Compound & Space group & Method & Remark & Result \\
\hline
NbGaF3 & Pm-3m & GGA-PBEsol & - & unit cell volume (Z = 1) 73.82 Å³ \\
CdMg$_4$Se$_5$ & P3m1 & r2SCAN+rVV10 & - & unit cell volume 530.4 Å³; number of formula units Z 2 \\
AlGaN$_2$ & Cm & MACE-MPA-0 (machine-learned potential) & - & unit cell volume 268.4 Å³; number of atoms in the cell 24 \\
HgSTe$_3$Zn$_3$ & Pmm2 & GGA-PBEsol & - & unit cell volume (8 atoms) 216.8 Å³; volume per atom 27.09 Å³ \\
magnesium boron nitride & P4/mmm & HSE & - & unit cell volume (Z = 1) 74.37 Å³ \\
Al$_4$SSe$_3$ & P3m1 & PBE+D3(BJ) & doubtful & unit cell volume 190.4 Å³; number of formula units Z 1 \\
Nb3S4 & P63/m & r2SCAN+SOC & - & unit cell volume 273.2 Å³; number of atoms in the cell 14 \\
MoNi$_2$ & C2/c & r2SCAN+rVV10 & - & unit cell volume (Z = 4) 143.4 Å³; volume per atom 11.95 Å³ \\
AuPt & P4/mmm & GGA-PBEsol & - & unit cell volume 31.93 Å³; number of formula units Z 1 \\
Ge$_4$IrNi$_3$Y$_2$ & P4mm & r²SCAN & - & unit cell volume 163.8 Å³; number of atoms in the cell 10 \\
AsBaBiO$_6$ & P312 & GGA-PBEsol & - & unit cell volume 138.6 Å³; number of atoms in the cell 9 \\
Ru(NH3)2(NO)Cl3 & P21/c & r2SCAN+rVV10 & - & unit cell volume (56 atoms) 706.2 Å³; volume per atom 12.61 Å³ \\